ReTiMoS6 (P3m1) by HSE06+D3(BJ) (remark: doubtful: the cell isn't fully relaxed) => magnetic moment per atom 0.06 Bohr magnetons per atom
Mg5Mo4O30Sr10W (P-1) by DFT (r2SCAN) => calculated band gap 2.61 eV
Ba2GePd4Sn3 (P-4m2) by DFT (r2SCAN) => ħω_p 4.31 eV, root mean square (RMS) electron velocity on the Fermi surface 5.65 ×10⁵ m/s, ρ0 × λ 15.6 ×10⁻¹⁶ Ω m², minimum unscreened plasma frequency 2.76 eV, maximum Drude plasma frequency 4.91 eV, ρλ product along the best axis 11.8 ×10⁻¹⁶ Ω m²
C4H16In2N2S7Sb2 (C2/c) by r²SCAN+rVV10 => shortest N–H bond length 1.03 Å, shortest H–C bond length 1.09 Å, shortest H–S bond length 2.30 Å, shortest In–S bond length 2.46 Å, shortest Sb–S bond length 2.46 Å